DFT results

r2SCAN predicts that Ca4PtAg2 (R-3m) has a convex hull distance ΔE_hull of 94 meV per atom, a cohesive energy per atom of 3.26 eV per atom, a N(E_F) of 0.54 per eV per atom, a bare Sommerfeld coefficient of 8.89 mJ/(mol K²), a mass density of 5.04 g/cm³ and a ΔE_f with SOC of -0.421 eV per atom. r2SCAN gives Ba3ZnON2 (P4/mmm) a C_V,m at 50 K of 63.0 J/(mol K), a C_V,m at 100 K of 109.9 J/(mol K), a C_V,m at 200 K of 144.2 J/(mol K), a C_V,m at 298 K of 157.5 J/(mol K), a C_V,m at 600 K of 169.4 J/(mol K) and a C_V,m at 1000 K of 172.9 J/(mol K). r2SCAN predicts that Sc4SbN3 (P63/mmc) has a S_vib(50 K) of 6.4 J/(mol K), a S_vib(100 K) of 32.8 J/(mol K), a S_vib(200 K) of 99.2 J/(mol K), a S_vib(298 K) of 157.6 J/(mol K), a S_vib(600 K) of 281.6 J/(mol K) and a S_vib(1000 K) of 380.0 J/(mol K). PBEsol+DMFT gives MgTiH6 (R-3) an electronic specific heat coefficient C_el/T of 4.016 mJ/(mol K²). PBEsol+DMFT gives Zr6FeNi (Fmmm) an electronic specific heat coefficient C_el/T of 25.984 mJ/(mol K²). r2SCAN predicts that CoPt3Ge4 (Pm) has a convex hull distance ΔE_hull of 0.0 meV per atom, a cohesive energy per atom of 5.05 eV per atom, a N(E_F) of 0.23 per eV per atom, a bare Sommerfeld coefficient of 4.40 mJ/(mol K²), a mass density of 12.45 g/cm³ and a ΔE_f with SOC of -0.370 eV per atom. r2SCAN predicts that Ti3SiO (Cmcm) has a convex hull distance ΔE_hull of 0.0 meV per atom, a cohesive energy per atom of 5.91 eV per atom, a N(E_F) of 0.38 per eV per atom, a bare Sommerfeld coefficient of 4.50 mJ/(mol K²) and a mass density of 4.81 g/cm³. r2SCAN predicts that CsK2Ho(PO4)2 (P-3m1) has a C_V,m at 50 K of 77 J/(mol K), a C_V,m at 100 K of 150 J/(mol K), a C_V,m at 200 K of 217 J/(mol K), a C_V,m at 298 K of 256 J/(mol K), a C_V,m at 600 K of 312 J/(mol K) and a C_V,m at 1000 K of 335 J/(mol K).